## CsRbUSe3 (C2/c)
r2SCAN+rVV10 results
occupied U 5f band center relative to the valence band maximum: -0.50 eV
selenium 4p occupation number per atom: 4.7
occupied Se 4p band center relative to the valence band maximum: -1.81 eV

## Nb12WO33 (C2), N on O's site
the study of a defect (r2SCAN, along one configuration coordinate) results
defect Huang-Rhys factor S: 17.6
room-temperature linewidth of the acceptor emission band: 0.708 eV

## La2Pd4ZnGa3 (P-4m2)
r2SCAN results
unscreened free-electron (Drude) plasma energy: 4.20 eV
lowest principal unscreened plasma frequency: 3.03 eV
first (lowest) plasmon energy: 12.04 eV
localised surface plasmon Q factor (−ε1/ε2) for 633 nm light: 0.52
solar-weighted absorptance of an optically thick sample: 35 %
light transmittance τv of a 10 nm layer: 36 %

## Sr2LaIn2Sb4 (C2/m)
r2SCAN+rVV10 results
plasma energy ħω_p: 2.22 eV
√⟨v_F²⟩: 3.53 ×10⁵ m/s
electrical resistivity times electron MFP: 41.1 ×10⁻¹⁶ Ω m²
lowest free-carrier plasma energy: 1.45 eV
plasma frequency along the direction where it is highest: 2.91 eV
best-axis ρλ: 27.8 ×10⁻¹⁶ Ω m²

## LaRh2GaAs (P4/nmm)
r2SCAN results
average Bader volume per La atom: 20.6 Å^3
average Bader volume per Rh atom: 19.5 Å^3
average Bader volume per Ga atom: 15.1 Å^3
average Bader volume per As atom: 17.9 Å^3

## CoIr5Ga4 (P4/mmm)
r2SCAN results
ρλ product along the least favorable axis: 32.6 ×10⁻¹⁶ Ω m²
transport spin polarization: 38 %

## WPSe5 (C2/c)
PET-MAD-S 1.6 (machine-learned potential) results
average volume per atom: 25 Å³/atom

## Co5NiGa6 (Cmmm)
r2SCAN results
ρλ product along the least favorable axis: 35.4 ×10⁻¹⁶ Ω m²
transport spin polarization: 11 %

## CsBa2Nb3O10 (P4/mmm), electrons
r2SCAN+SOC results
(S²σ/τ)_max at T = 300 K: 3.7 ×10¹⁰ W/(m K² s)
(S²σ/τ)_max at T = 600 K: 7.2 ×10¹⁰ W/(m K² s)
(S²σ/τ)_max at T = 900 K: 11 ×10¹⁰ W/(m K² s)

## RbHgBrF2 (P2_1/m)
r2SCAN+rVV10 results
dNN(Hg–F): 2.15 angstrom
dNN(Hg–Br): 2.51 angstrom
dNN(Rb–F): 2.64 angstrom

## Zr2V3Ru (R-3m)
r2SCAN results
ε1 at 633 nm: -9.1
dielectric loss factor ε″ at 633 nm wavelength: 35

## Zn3InSb3 (R-3)
r2SCAN+rVV10 results
ρλ product along the least favorable axis: 38.1 ×10⁻¹⁶ Ω m²

## ZnP4 (P41212)
HSE06+SOC results
intrinsic S at 900 K: 53 μV/K

## Ca5Te3O14 (Cmce)
r2SCAN results
frequency ω of the strongest infrared-active mode: 334 cm-1
band strength A of the most intense IR absorption: 1515 km/mol
infrared intensity sum: 15642 km/mol
highest polar LO phonon frequency: 806 cm-1

## LuPd5Al4 (P4/mmm)
PET-OMat-S (machine-learned potential) results
second-order elastic constant C44: 58.25 GPa
Hill-averaged Poisson ratio: 0.347
isotropic aggregate VP: 4.711 km s⁻¹
transverse wave speed cT in a polycrystalline solid: 2.282 km s⁻¹
Debye temperature ΘD from the average sound velocity: 305.4 K

## Pb2CdSnTe4 (P4mm), -2.4% biaxial strain in the (110) plane
PET-OMAD-S (machine-learned potential) results
frequency of the lowest Γ-point optical mode (negative values denote imaginary frequencies): -29.13 cm-1

## Ba3Te2S (Immm)
r2SCAN+rVV10 results
calculated bandgap: 1.9 eV

## non-crystalline As24S76 (at.%)
r2SCAN+rVV10 results
remark: a learned potential made the glass
electronic dielectric constant: 5.68
zero-frequency dielectric constant: 7.19

## BaZnSbTe4 (C2)
r2SCAN results
average volume per atom: 37 Å³/atom

## tetragonal Zr3GeO8 (103) on an orthorhombic RuGa2 (111) substrate
r2SCAN+rVV10 with HSE06 band edges results
band offset VBM(Zr3GeO8) − VBM(RuGa2): -4.14 eV
band offset CBM(Zr3GeO8) − CBM(RuGa2): 0.982 eV

## Mg2SrO3 (P-3m1)
mBEEF results
average electron effective mass: 0.75 m_0

## Gd11Y5O24 (C2)
r2SCAN and HSE06 results
max. thickness-shear k²: 0.0 %
max. e31,f (clamped film): 0.01 C m⁻²
largest piezoelectric energy harvesting (PEH) figure of merit: 0 GPa

## MgCd3Po4 (P-43m)
HSE06 results
average volume per atom: 38 Å³/atom

## IrInGe (Pnma)
r2SCAN results
ρλ product along the least favorable axis: 17.2 ×10⁻¹⁶ Ω m²

## Ba2SbO4 (I4/mmm)
r2SCAN results
N(EF): 0.093 per eV per atom

## double perovskite Sr2AlNbO6(311)
r2SCAN results
remark: may be polar
γ_surf: 2.4 J/m²

## YMgPt4Ga2 (R-3m)
r2SCAN results
C_abs/V of a small sphere in water (400–700 nm): 24 μm²/μm³
C_abs/V of a small sphere in water (700–1350 nm): 3.6 μm²/μm³

## VMoAu (C2/m)
r2SCAN results
bulk modulus: 173 GPa

## C14H12MnNO3 (P-1)
r2SCAN+rVV10 results
average net Bader charge per N atom: -1.25 e
average net Bader charge per H atom: 0.06 e
average net Bader charge per Mn atom: 1.03 e
average net Bader charge per C atom: 0.23 e
average net Bader charge per O atom: -1.23 e

## Li4GeO4 (Cmcm), Ge_i center
r2SCAN with HSE06 band edges results
(-1/0) thermodynamic transition level above the valence band edge: 4.76 eV
(-1/0) thermodynamic transition level below the conduction band edge: 1.43 eV
(-2/-1) thermodynamic transition level above the valence band edge: 5.10 eV
(-2/-1) thermodynamic transition level below the conduction band edge: 1.09 eV

## Ca2Ni6AlSi (R-3)
r2SCAN results
C_abs/V of a small sphere in water (400–700 nm): 20 μm²/μm³
C_abs/V of a small sphere in water (700–1350 nm): 5.2 μm²/μm³

## Ni2RhS4 (Imma)
r2SCAN results
plasma energy ħω_p: 2.62 eV
√⟨v_F²⟩: 2.82 ×10⁵ m/s
electrical resistivity times electron MFP: 22.1 ×10⁻¹⁶ Ω m²
lowest free-carrier plasma energy: 2.33 eV
plasma frequency along the direction where it is highest: 3.08 eV
best-axis ρλ: 15.9 ×10⁻¹⁶ Ω m²